DFT results

Calculations on Ti2Ag5 [I4/mmm] with r2SCAN with the coupling to phonons yield a Sommerfeld coefficient γ (r2SCAN, SOC-corrected where applicable) of 5.27 mJ/(mol K²).
With r2SCAN with the coupling to phonons, we obtain for Y3Al5Si [P-62m] (spin-orbit: if heavy) a Sommerfeld coefficient γ (r2SCAN, SOC-corrected where applicable) of 10.26 mJ/(mol K²).
Calculations on Nb5Mo3 [Im-3m] (spin-orbit: if heavy) with r2SCAN with the coupling to phonons yield a Sommerfeld coefficient γ (r2SCAN, SOC-corrected where applicable) of 20.51 mJ/(mol K²).
With r2SCAN with the coupling to phonons, we obtain for CaYIn [P63/mmc] a Sommerfeld coefficient γ (r2SCAN, SOC-corrected where applicable) of 1.03 mJ/(mol K²).
With r2SCAN with the coupling to phonons, we obtain for Nb4ZnGa9 [Cmmm] (spin-orbit: if heavy) a Sommerfeld coefficient γ (r2SCAN, SOC-corrected where applicable) of 20.45 mJ/(mol K²).
Calculations on HfAl4C4 [P-3m1] with Eliashberg theory (on r2SCAN's linear response, with PBEsol's spin-orbit correction) yield a Sommerfeld coefficient γ (r2SCAN, SOC-corrected where applicable) of 2.32 mJ/(mol K²), a superconducting transition temperature from anisotropic Eliashberg theory in r2SCAN, including any correction for spin-orbit coupling of 0.1 K, a dimensionless e-ph coupling constant of 0.26, a superconducting critical temperature T_c (isotropic Migdal–Eliashberg, r2SCAN, with any spin–orbit coupling correction) of 0.0 K, a λ⟨ω²⟩ (r2SCAN, with any SOC correction) of 585 meV² and an ω_log of 33.3 meV.